First-principles data

compound, space group, theory, remark, result
SrYAgSeS₂, Cmcm, r2SCAN + spin-orbit coupling, -, undoped a-axis Seebeck coefficient at 900 K -375 uV/K; undoped thermopower at 900 K with ∇T along b -775 uV/K; Seebeck coefficient along c at zero doping and T = 900 K 418 uV/K
C₁₂H₂AgBr₂N₄, P1̄, HSE06 + spin-orbit coupling, -, "thermopower S (undoped, T = 300 K) -7 uV/K; thermopower S (undoped, T = 600 K) 42 uV/K; thermopower S (undoped, T = 900 K) 48 uV/K"
Cu2ZrSe2S, C2/m, r2SCAN + spin-orbit coupling, "The undoped crystal's own electrons and holes change the coefficient by 10 μV/K or more up to 10¹⁸ per cm³ at 600 K and up to 10¹⁹ at 900 K, and the second set's often at heavier doping and lower temperature too. Those values hang on the gap, and on giving electrons and holes the same relaxation time. r2SCAN usually makes a gap too narrow", "thermopower S (undoped, T = 300 K) 132 uV/K; thermopower S (undoped, T = 600 K) -48 uV/K; thermopower S (undoped, T = 900 K) -63 uV/K"
CdAlAsSe, R3m, r2SCAN + spin-orbit coupling, -, "thermopower S (undoped, T = 900 K) -610 uV/K"
Ga4BiAs3, Amm2, r2SCAN + spin-orbit coupling, "The undoped crystal's own electrons and holes change the coefficient by 10 μV/K or more up to 10¹⁹ per cm³ at 300 K, up to 10²⁰ at 600 K and up to 10²⁰ at 900 K, and the second set's often at heavier doping and lower temperature too. Those values, of which some even have their sign reversed, hang on the overlap, and on giving electrons and holes the same relaxation time. r2SCAN can close a real gap. HSE06 gives these bands a gap of 0.04 eV", Seebeck coefficient along c at zero doping and T = 300 K 1 uV/K; Seebeck coefficient along c at zero doping and T = 600 K -42 uV/K; Seebeck coefficient along c at zero doping and T = 900 K -73 uV/K
DyMoB₄ (dysprosium molybdenum boride), Pbam, HSE06, -, undoped a-axis Seebeck coefficient at room temperature -247 uV/K; undoped a-axis Seebeck coefficient at 600 K -224 uV/K; undoped a-axis Seebeck coefficient at 900 K -188 uV/K; undoped thermopower at room temperature with ∇T along b -584 uV/K; undoped thermopower at 600 K with ∇T along b -411 uV/K; undoped thermopower at 900 K with ∇T along b -314 uV/K
HfTi₂Ni₂Pd₂As₄, Pm, HSE06 + spin-orbit coupling, -, "S (undoped, third-best conducting axis, 300 K) -20 uV/K; S (undoped, third-best conducting axis, 600 K) -23 uV/K; S (undoped, third-best conducting axis, 900 K) -34 uV/K"
KMo₃S₃ (potassium molybdenum sulfide), P6₃/m, HSE06 + spin-orbit coupling, -, "thermopower S (undoped, T = 300 K) 0 uV/K; thermopower S (undoped, T = 600 K) -2 uV/K; thermopower S (undoped, T = 900 K) -2 uV/K"
Ge₅Te₄Se, C2/m, r2SCAN + spin-orbit coupling, "The undoped crystal's own electrons and holes change the coefficient by 10 μV/K or more up to 10¹⁸ per cm³ at 300 K, up to 10¹⁹ at 600 K and up to 10²⁰ at 900 K, and the second set's often at heavier doping and lower temperature too. Those values hang on the gap, and on giving electrons and holes the same relaxation time. r2SCAN usually makes a gap too narrow. HSE06 gives these bands a gap of 0.28 eV", "S (undoped, third-best conducting axis, 300 K) 87 uV/K; S (undoped, third-best conducting axis, 600 K) 55 uV/K; S (undoped, third-best conducting axis, 900 K) 25 uV/K"
niobium dioxide, C2/m, r2SCAN + spin-orbit coupling, "The undoped crystal's own electrons and holes change the coefficient by 10 μV/K or more up to 10²¹ per cm³ at 300 K, up to 10²¹ at 600 K and up to 10²¹ at 900 K, and the second set's often at heavier doping and lower temperature too. Those values, of which some even have their sign reversed, hang on the overlap, and on giving electrons and holes the same relaxation time. r2SCAN can close a real gap. HSE06 gives these bands a gap of 0.33 eV", "thermopower S (undoped, T = 300 K) 1 uV/K; thermopower S (undoped, T = 600 K) -27 uV/K; thermopower S (undoped, T = 900 K) -45 uV/K"
Cs₂Te₅ (cesium telluride), Cmcm, r2SCAN + spin-orbit coupling, "The undoped crystal's own electrons and holes change the coefficient by 10 μV/K or more up to 10¹⁸ per cm³ at 600 K and up to 10¹⁹ at 900 K, and the second set's often at heavier doping and lower temperature too. Those values, of which some even have their sign reversed, hang on the gap, and on giving electrons and holes the same relaxation time. r2SCAN usually makes a gap too narrow. HSE06 gives these bands a gap of 0.83 eV", "thermopower S (undoped, T = 300 K) -196 uV/K; thermopower S (undoped, T = 600 K) -158 uV/K; thermopower S (undoped, T = 900 K) -177 uV/K"
Cu₂TiTe₃ (copper titanium telluride), C2/m, r2SCAN + spin-orbit coupling, "The undoped crystal's own electrons and holes change the coefficient by 10 μV/K or more up to 10²⁰ per cm³ at 300 K, up to 10²⁰ at 600 K and up to 10²⁰ at 900 K, and the second set's often at heavier doping and lower temperature too. Those values hang on the overlap, and on giving electrons and holes the same relaxation time. r2SCAN can close a real gap", "thermopower S (undoped, T = 300 K) 22 uV/K; thermopower S (undoped, T = 600 K) 20 uV/K; thermopower S (undoped, T = 900 K) 30 uV/K"
K₂SiAs₂, Ibam, r2SCAN + spin-orbit coupling, -, undoped a-axis Seebeck coefficient at 900 K -781 uV/K; undoped thermopower at 900 K with ∇T along b -338 uV/K; Seebeck coefficient along c at zero doping and T = 900 K 51 uV/K
CuAu-ordered Ga2AsP, P-4m2, HSE06 + spin-orbit coupling, -, "thermopower S (undoped, T = 900 K) -162 uV/K"
half-Heusler HfIrSb, F4̄3m, r2SCAN + spin-orbit coupling, -, "thermopower S (undoped, T = 600 K) -296 uV/K; thermopower S (undoped, T = 900 K) -122 uV/K"
CsAu(NH₃), C2/c, r2SCAN + spin-orbit coupling, "The undoped crystal's own electrons and holes change the coefficient by 10 μV/K or more up to 10¹⁸ per cm³ at 900 K, and the second set's often at heavier doping and lower temperature too. Those values hang on the gap, and on giving electrons and holes the same relaxation time. r2SCAN usually makes a gap too narrow. HSE06 gives these bands a gap of 1.08 eV", "thermopower S (undoped, T = 600 K) -96 uV/K; thermopower S (undoped, T = 900 K) -94 uV/K"
Ba₄Zr₃S₁₀ (barium zirconium sulfide), I4/mmm, HSE06 + spin-orbit coupling, -, "thermopower S (undoped, T = 600 K) -759 uV/K; thermopower S (undoped, T = 900 K) -506 uV/K"
silver metagermanate, Cmc2₁, r2SCAN + spin-orbit coupling, "The undoped crystal's own electrons and holes change the coefficient by 10 μV/K or more up to 10¹⁸ per cm³ at 300 K, up to 10²⁰ at 600 K and up to 10²⁰ at 900 K, and the second set's often at heavier doping and lower temperature too. Those values, of which some even have their sign reversed, hang on the gap, and on giving electrons and holes the same relaxation time. r2SCAN usually makes a gap too narrow. HSE06 gives these bands a gap of 1.18 eV", undoped a-axis Seebeck coefficient at room temperature -180 uV/K; undoped a-axis Seebeck coefficient at 600 K -102 uV/K; undoped a-axis Seebeck coefficient at 900 K -85 uV/K; undoped thermopower at room temperature with ∇T along b -388 uV/K; undoped thermopower at 600 K with ∇T along b -235 uV/K; undoped thermopower at 900 K with ∇T along b -188 uV/K
InTeS, P2₁/c, r2SCAN + spin-orbit coupling, "The undoped crystal's own electrons and holes change the coefficient by 10 μV/K or more up to 10¹⁹ per cm³ at 300 K, up to 10²⁰ at 600 K and up to 10²⁰ at 900 K, and the second set's often at heavier doping and lower temperature too. Those values hang on the gap, and on giving electrons and holes the same relaxation time. r2SCAN usually makes a gap too narrow. HSE06 gives these bands a gap of 0.46 eV", "thermopower S (undoped, T = 300 K) 25 uV/K; thermopower S (undoped, T = 600 K) 33 uV/K; thermopower S (undoped, T = 900 K) 21 uV/K"
Ag₅(PO₄)Te, P4/nmm, HSE06 + spin-orbit coupling, -, undoped a-axis Seebeck coefficient at 900 K 176 uV/K; Seebeck coefficient along c at zero doping and T = 900 K -721 uV/K
BaMgBiF (barium magnesium bismuth fluoride), P4/nmm, r2SCAN + spin-orbit coupling, "The undoped crystal's own electrons and holes change the coefficient by 10 μV/K or more up to 10¹⁸ per cm³ at 900 K, and the second set's often at heavier doping and lower temperature too. Those values hang on the gap, and on giving electrons and holes the same relaxation time. r2SCAN usually makes a gap too narrow. HSE06 gives these bands a gap of 0.90 eV", "thermopower S (undoped, T = 600 K) -66 uV/K; thermopower S (undoped, T = 900 K) -72 uV/K"
YIrGe₂ (yttrium iridium germanide), Immm, r2SCAN + spin-orbit coupling, "The undoped crystal's own electrons and holes change the coefficient by 10 μV/K or more up to 10²¹ per cm³ at 300 K, up to 10²¹ at 600 K and up to 10²¹ at 900 K, and the second set's often at heavier doping and lower temperature too. Those values, of which some even have their sign reversed, hang on the overlap, and on giving electrons and holes the same relaxation time. HSE06 gives these bands no gap", Seebeck coefficient along c at zero doping and T = 300 K -14 uV/K; Seebeck coefficient along c at zero doping and T = 600 K -18 uV/K; Seebeck coefficient along c at zero doping and T = 900 K -21 uV/K
MgBeSi2P4, I-4, r2SCAN + spin-orbit coupling, -, undoped a-axis Seebeck coefficient at 900 K -352 uV/K; Seebeck coefficient along c at zero doping and T = 900 K -131 uV/K
SrAg₆F₈ (strontium silver fluoride), R3̄, r2SCAN + spin-orbit coupling, "The undoped crystal's own electrons and holes change the coefficient by 10 μV/K or more up to 10¹⁸ per cm³ at 600 K and up to 10¹⁹ at 900 K, and the second set's often at heavier doping and lower temperature too. Those values, of which some even have their sign reversed, hang on the gap, and on giving electrons and holes the same relaxation time. r2SCAN usually makes a gap too narrow. HSE06 gives these bands a gap of 2.39 eV; The holes are so heavy that they may hop rather than move in bands, which the calculation assumes", "thermopower S (undoped, T = 900 K) -619 uV/K"
CuPS3, P42/mnm, r2SCAN + spin-orbit coupling, "The undoped crystal's own electrons and holes change the coefficient by 10 μV/K or more up to 10¹⁸ per cm³ at 900 K, and the second set's often at heavier doping and lower temperature too. Those values hang on the gap, and on giving electrons and holes the same relaxation time. r2SCAN usually makes a gap too narrow", undoped a-axis Seebeck coefficient at 900 K 225 uV/K
AgCuIn2S4, I-42m, r2SCAN + spin-orbit coupling, "The undoped crystal's own electrons and holes change the coefficient by 10 μV/K or more up to 10¹⁹ per cm³ at 600 K and up to 10²⁰ at 900 K, and the second set's often at heavier doping and lower temperature too. Those values, of which some even have their sign reversed, hang on the gap, and on giving electrons and holes the same relaxation time. r2SCAN usually makes a gap too narrow. HSE06 gives these bands a gap of 1.09 eV", undoped a-axis Seebeck coefficient at room temperature -387 uV/K; undoped a-axis Seebeck coefficient at 600 K -187 uV/K; undoped a-axis Seebeck coefficient at 900 K -128 uV/K; Seebeck coefficient along c at zero doping and T = 300 K -407 uV/K; Seebeck coefficient along c at zero doping and T = 600 K -198 uV/K; Seebeck coefficient along c at zero doping and T = 900 K -141 uV/K
CoAsS, Pmn21, r2SCAN + spin-orbit coupling, "The undoped crystal's own electrons and holes change the coefficient by 10 μV/K or more up to 10¹⁹ per cm³ at 300 K, up to 10²⁰ at 600 K and up to 10²⁰ at 900 K, and the second set's often at heavier doping and lower temperature too. Those values hang on the gap, and on giving electrons and holes the same relaxation time. r2SCAN usually makes a gap too narrow. HSE06 gives these bands a gap of 0.78 eV", Seebeck coefficient along c at zero doping and T = 300 K -17 uV/K; Seebeck coefficient along c at zero doping and T = 600 K -27 uV/K; Seebeck coefficient along c at zero doping and T = 900 K -33 uV/K
Sr₃Co(CN)₃, P6₃/m, HSE06 + spin-orbit coupling, -, undoped a-axis Seebeck coefficient at 900 K -678 uV/K; Seebeck coefficient along c at zero doping and T = 900 K -571 uV/K
VFe₄AlSi₂ (vanadium iron aluminum silicide), R3̄m, r2SCAN + spin-orbit coupling, "The undoped crystal's own electrons and holes change the coefficient by 10 μV/K or more up to 10¹⁸ per cm³ at 600 K and up to 10¹⁹ at 900 K, and the second set's often at heavier doping and lower temperature too. Those values hang on the gap, and on giving electrons and holes the same relaxation time", "thermopower S (undoped, T = 600 K) 426 uV/K; thermopower S (undoped, T = 900 K) 309 uV/K"
bismuth triiodide, P3̄1m, HSE06 + spin-orbit coupling, -, "thermopower S (undoped, T = 900 K) -566 uV/K"
wurtzite-stannite Cu2ZnGeS4, Pmn21, r2SCAN + spin-orbit coupling, "The undoped crystal's own electrons and holes change the coefficient by 10 μV/K or more up to 10¹⁸ per cm³ at 900 K, and the second set's often at heavier doping and lower temperature too. Those values hang on the gap, and on giving electrons and holes the same relaxation time. r2SCAN usually makes a gap too narrow. HSE06 gives these bands a gap of 1.77 eV", undoped a-axis Seebeck coefficient at 600 K -343 uV/K; undoped a-axis Seebeck coefficient at 900 K -269 uV/K; undoped thermopower at 600 K with ∇T along b -642 uV/K; undoped thermopower at 900 K with ∇T along b -398 uV/K; Seebeck coefficient along c at zero doping and T = 600 K -613 uV/K; Seebeck coefficient along c at zero doping and T = 900 K -369 uV/K
CuHgInTe₃ (copper mercury indium telluride), Cm, r2SCAN + spin-orbit coupling, "The undoped crystal's own electrons and holes change the coefficient by 10 μV/K or more up to 10¹⁹ per cm³ at 300 K, up to 10¹⁹ at 600 K and up to 10²⁰ at 900 K, and the second set's often at heavier doping and lower temperature too. Those values, of which some even have their sign reversed, hang on the gap, and on giving electrons and holes the same relaxation time. r2SCAN usually makes a gap too narrow. HSE06 gives these bands a gap of 0.34 eV", "thermopower S (undoped, T = 300 K) -73 uV/K; thermopower S (undoped, T = 600 K) -64 uV/K; thermopower S (undoped, T = 900 K) -75 uV/K"